Computed values

compound; space group; functional; √⟨u²⟩ per Cartesian component for Sr at 298 K [Å]; √⟨u²⟩ per Cartesian component for Pt at 298 K [Å]; √⟨u²⟩ per Cartesian component for In at 298 K [Å]; √⟨u²⟩ per Cartesian component for O at 298 K [Å]
Sr2PtInO6; P21/c; r²SCAN; 0.087; 0.054; 0.064; 0.093